{"formula": "HfIrAuZn", "sg": "I-4m2", "xc": "r2SCAN", "field gradient's asymmetry (Hf)": 0.00, "field gradient Vzz (Zn) [×10²¹ V/m²]": 1.21, "field gradient's asymmetry (Zn)": 0.00}
{"formula": "Ag-Al compound AgAl₃", "sg": "Pmmn", "xc": "r2SCAN", "bulk modulus [GPa]": 99}
{"formula": "Fe-Ti-Al compound Fe₂TiAl", "sg": "Fm-3m", "xc": "PBEsol", "volume [Å³/atom]": 12}
{"formula": "sodium iridium selenide (NaIrSe₂)", "sg": "R-3m", "xc": "PBEsol", "lowest optical phonon at the zone centre (negative if imaginary) [cm⁻¹]": 106.2, "mean lattice thermal conductivity at 300 K [W/(m K)]": 4.396, "lattice thermal conductivity across the c axis at 300 K [W/(m K)]": 5.990, "lattice thermal conductivity along the c axis at 300 K [W/(m K)]": 1.208, "mean lattice thermal conductivity at 300 K with a single isotope of each element [W/(m K)]": 4.449}
{"formula": "PuOSe", "sg": "P4/nmm", "xc": "r2SCAN shifted to the HSE06 gap", "calculated onset above band gap [eV]": 0.23, "onset of direct absorption at 10 per μm [eV]": 0.76, "direct absorption at 589 nm [per μm]": 35, "efficiency of an ideal solar cell 0.5 μm thick by direct absorption [%]": 7.4}
{"formula": "radium indium oxide (Ra₂In₂O₅)", "sg": "Ima2", "case": "nitrogen atom occupying an oxygen lattice site, 4b site (0.25, 0.65, 0.34), under growth conditions most favorable to the defect", "xc": "r2SCAN with HSE06 band edges", "formation energy with Fermi level in mid gap [eV]": 2.63}
{"formula": "La₂₁Cr₈C₁₂Sb₇", "sg": "Fm-3m", "xc": "r2SCAN", "sizes of spin moments (with spin-orbit coupling, Cr) [μB]": 1.18, "net spin moment (with spin-orbit coupling) [μB per formula unit]": 1.48}
{"formula": "Ti-Ir-In compound Ti₂Ir₃In", "sg": "P4/mmm", "xc": "r2SCAN", "reflectance (450 nm) [%]": 52, "reflectance (550 nm) [%]": 52, "reflectance (633 nm) [%]": 54, "reflectance (650 nm) [%]": 55}
{"formula": "Ta3B2", "sg": "P4/mbm", "case": "dilute Si solute", "xc": "r2SCAN", "remark": "it replaces B", "heat of solution at saturation [eV]": 0.97, "change of volume [Å³ per solute atom]": 8.0}
{"formula": "Ba2AsSe3Br", "sg": "Pnma", "case": "Se on Br's site", "xc": "r2SCAN+rVV10 with HSE06 band edges", "remark": "further charges may be stable", "zero phonon line (electron capture at charge 0) [eV]": 2.11, "relaxation energy (electron capture at charge 0) [eV]": 0.42, "mean phonon energy (electron capture at charge 0) [meV]": 16, "lower bound on the Huang Rhys factor (electron capture at charge 0)": 26.8, "classical barrier to nonradiative capture (electron capture at charge 0) [eV]": 1.72, "emission peak if radiative (electron capture at charge 0) [eV]": 1.69}
{"formula": "K2UO4", "sg": "I4/mmm", "case": "Co on U's site", "xc": "r2SCAN with HSE06 band edges", "transition level above valence band (-2/-3) [eV]": 2.84, "transition level below conduction band (-2/-3) [eV]": 1.08}
{"formula": "YScTa2Ge2", "sg": "P4mm", "xc": "r2SCAN", "reflectance (450 nm) [%]": 48, "reflectance (550 nm) [%]": 48, "reflectance (633 nm) [%]": 49, "reflectance (650 nm) [%]": 49}
{"formula": "Mg-Nb-Zn compound Mg₁₄NbZn", "sg": "P-6m2", "xc": "r2SCAN", "net moment [μB/atom]": 0.0}
{"formula": "Sr2TaN3", "sg": "Cmc21", "case": "electrons", "xc": "HSE06+SOC", "Seebeck coefficient at 600 K (doping 1e+18 per cm³) [μV/K]": -501, "Seebeck coefficient at 600 K (doping 1e+19 per cm³) [μV/K]": -306, "Seebeck coefficient at 600 K (doping 1e+20 per cm³) [μV/K]": -131, "Seebeck coefficient at 600 K (doping 1e+21 per cm³) [μV/K]": -71}
{"formula": "Sr3Pd4Zn2", "sg": "C2/m", "xc": "r2SCAN", "reflectance (450 nm) [%]": 46, "reflectance (550 nm) [%]": 52, "reflectance (633 nm) [%]": 53, "reflectance (650 nm) [%]": 53}
{"formula": "Pt-Sn compound PtSn₄", "sg": "Ccce", "xc": "N12", "energy of formation [eV/atom]": -0.4}